When cubic Pt(100)/tetragonal CoPt(001) is calculated with r2SCAN+rVV10, the ideal work of separation (W_sep) is 5.93 J m⁻², the shortest nearest-neighbour distance across the interface is 2.61 Å and the Φ(Pt) − Φ(CoPt) is 1.45 eV. When Pm-3m LaPd3(100) on F-43m YNiSb(100) is calculated with r2SCAN+rVV10 (remark: this method failed a lab check: work of separation), the ideal work of separation (W_sep) is 2.77 J m⁻². We ran r2SCAN+rVV10 on tetragonal CuAlSe2(101)/tetragonal GeO2(110) and found that its ideal work of separation (W_sep) is 1.06 J m⁻², its shortest nearest-neighbour distance across the interface is 1.89 Å and its interface dipole Δ is 0.114 eV. When cubic NdZn(110)/TiO2(101) (I4_1/amd) is calculated with r2SCAN+rVV10 (remark: this method failed a lab check: work of separation), the ideal work of separation (W_sep) is 2.06 J m⁻². We ran r2SCAN+rVV10 on orthorhombic PtGe2(010)/orthorhombic Ba3P4(010) (remark: this method failed a lab check: work of separation) and found that its ideal work of separation (W_sep) is 1.07 J m⁻². We ran r2SCAN+rVV10 on W(110) in contact with Ga-ended Ti2GaC(0001) (211 MAX type) and found that its separation work is 4.72 J m⁻², its effective work of adhesion min(W_sep, 2γ_metal) is 4.72 J m⁻², its angle of contact is 78.0 degrees and its vertical distance across the interface is 2.12 Å. When P42/mnm V8N(110) on Fm-3m NiO(100) is calculated with r2SCAN+rVV10 (remark: this method failed a lab check: work of separation), the ideal work of separation (W_sep) is 4.04 J m⁻². We ran r2SCAN+rVV10 on monoclinic ZnSiO3(100)/trigonal SrGeTeO6(0001) and found that its ideal work of separation (W_sep) is 1.90 J m⁻², its shortest nearest-neighbour distance across the interface is 1.99 Å and its interface dipole Δ is 3.31 eV. We ran r2SCAN+rVV10 on P63/mmc MoSe2(0001) on P-3m1 BaMg2Sb2(0001) and found that its ideal work of separation (W_sep) is 0.40 J m⁻², its shortest nearest-neighbour distance across the interface is 2.93 Å and its interface dipole Δ is 0.09 eV. We ran r2SCAN+rVV10 on P63mc CdSe(10-10) on Ama2 Sr2SnS4(100) and found that its ideal work of separation (W_sep) is 0.450 J m⁻², its shortest nearest-neighbour distance across the interface is 2.58 Å and its interface dipole Δ is 1.05 eV. We ran r2SCAN+rVV10 on rhombohedral MgCN2(01-12)/monoclinic Ba3P14(010) and found that its ideal work of separation (W_sep) is 0.400 J m⁻², its shortest nearest-neighbour distance across the interface is 2.66 Å and its interface dipole Δ is -0.639 eV. When cubic ScRh3(100)/rhombohedral Ti8C5(01-12) is calculated with r2SCAN+rVV10, the ideal work of separation (W_sep) is 4.39 J m⁻², the shortest nearest-neighbour distance across the interface is 2.03 Å and the Φ(ScRh3) − Φ(Ti8C5) is 1.29 eV. We ran r2SCAN+rVV10 on orthorhombic Ni3B(010)/orthorhombic PdSi(101) and found that its ideal work of separation (W_sep) is 4.13 J m⁻², its shortest nearest-neighbour distance across the interface is 2.14 Å and its Φ(Ni3B) − Φ(PdSi) is 0.07 eV. We ran r2SCAN+rVV10 on monoclinic Nb2O5(100)/orthorhombic YScO3(110) and found that its ideal work of separation (W_sep) is 1.84 J m⁻², its shortest nearest-neighbour distance across the interface is 1.98 Å and its interface dipole Δ is 2.15 eV. We ran r2SCAN+rVV10 on P-3m1 Mg3Sb2(0001) on Pa-3 RuS2(100) and found that its ideal work of separation (W_sep) is 1.01 J m⁻², its shortest nearest-neighbour distance across the interface is 2.37 Å and its interface dipole Δ is -0.605 eV. We ran r2SCAN+rVV10 on P42/mnm RuO2(100) on Pnnm CuSe2(010), fit 3 and found that its ideal work of separation (W_sep) is 0.634 J m⁻², its shortest nearest-neighbour distance across the interface is 1.79 Å and its Φ(RuO2) − Φ(CuSe2) is 0.573 eV. When Cu(001) on NiSi(111) (MnP structure) is calculated with r2SCAN+rVV10, the separation work is 3.09 J m⁻², the effective work of adhesion min(W_sep, 2γ_metal) is 3.09 J m⁻², the angle of contact is 58 degrees and the vertical distance across the interface is 1.56 Å. When cubic TmIn3(110)/tetragonal Zr5Te4(110), coincidence cell 3 is calculated with r2SCAN+rVV10, the ideal work of separation (W_sep) is 1.09 J m⁻², the shortest nearest-neighbour distance across the interface is 2.90 Å and the Φ(TmIn3) − Φ(Zr5Te4) is 0.0373 eV. When tetragonal BiOF(001)/tetragonal CaHCl(001) is calculated with r2SCAN+rVV10, the ideal work of separation (W_sep) is 0.49 J m⁻², the shortest nearest-neighbour distance across the interface is 2.74 Å and the interface dipole Δ is -1.06 eV. We ran r2SCAN+rVV10 on tetragonal TaRu(101)/tetragonal ZnSnSb2(110) (remark: this method failed a lab check: work of separation) and found that its ideal work of separation (W_sep) is 2.26 J m⁻². We ran r2SCAN+rVV10 on P63/mmc CrSb(0001) on R-3m Bi4Se3(0001) and found that its ideal work of separation (W_sep) is 1.41 J m⁻², its shortest nearest-neighbour distance across the interface is 2.63 Å and its Φ(CrSb) − Φ(Bi4Se3) is -1.72 eV. When cubic SrTiO3(100)/tetragonal SrTiN2(001), coincidence cell 2 is calculated with r2SCAN+rVV10, the ideal work of separation (W_sep) is 1.06 J m⁻², the shortest nearest-neighbour distance across the interface is 1.87 Å and the interface dipole Δ is 1.60 eV. We ran r2SCAN+rVV10 on cubic LaSn3(100)/tetragonal Ba4As2O(001) (remark: this method failed a lab check: work of separation) and found that its ideal work of separation (W_sep) is 0.777 J m⁻². When cubic ZnS(110)/orthorhombic YScO3(100) is calculated with r2SCAN+rVV10, the ideal work of separation (W_sep) is 1.25 J m⁻², the shortest nearest-neighbour distance across the interface is 1.98 Å and the interface dipole Δ is 1.35 eV. When cubic Rh(100)/cubic TaN(100) is calculated with r2SCAN+rVV10, the ideal work of separation (W_sep) is 4.44 J m⁻², the shortest nearest-neighbour distance across the interface is 2.29 Å and the Φ(Rh) − Φ(TaN) is 2.12 eV. When K(110) on Ta-ended TaN(0001) (ε-TaN structure) is calculated with r2SCAN+rVV10, the separation work is 1.39 J m⁻², the effective work of adhesion min(W_sep, 2γ_metal) is 0.265 J m⁻², the angle of contact is 0 degrees and the vertical distance across the interface is 2.64 Å. We ran r2SCAN+rVV10 on hexagonal Zr(0001)/orthorhombic PtGe(101) and found that its ideal work of separation (W_sep) is 4.05 J m⁻², its shortest nearest-neighbour distance across the interface is 2.59 Å and its Φ(Zr) − Φ(PtGe) is -0.574 eV. We ran r2SCAN+rVV10 on R-3m PtCoO2(11-20) on I41/amd ZrSiO4(110) (remark: this method failed a lab check: work of separation) and found that its ideal work of separation (W_sep) is 0.89 J m⁻². We ran r2SCAN+rVV10 on cubic BN(110)/monoclinic As2Se3(010) and found that its ideal work of separation (W_sep) is 0.33 J m⁻², its shortest nearest-neighbour distance across the interface is 2.94 Å and its interface dipole Δ is 0.26 eV. When tetragonal Pb2ZrTiO6(110) [perovskite (100)]/cubic InP(100) is calculated with r2SCAN+rVV10, the ideal work of separation (W_sep) is 1.21 J m⁻², the shortest nearest-neighbour distance across the interface is 2.12 Å and the interface dipole Δ is -0.35 eV. When cubic SiGe(110)/tetragonal ZnSiAs2(110) is calculated with r2SCAN+rVV10, the ideal work of adhesion is 2.36 J m⁻² and the smallest atom-to-atom distance between the two slabs is 2.36 Å. We ran r2SCAN+rVV10 on P63mc ZnO(10-10) on P-1 HfZrO4(101) [baddeleyite (-101)] and found that its ideal work of separation (W_sep) is 1.82 J m⁻², its shortest nearest-neighbour distance across the interface is 2.00 Å and its interface dipole Δ is -0.420 eV.